K2CoPt3Te6 (P-3m1) | r2SCAN+rVV10 | formation energy -0.54 eV/atom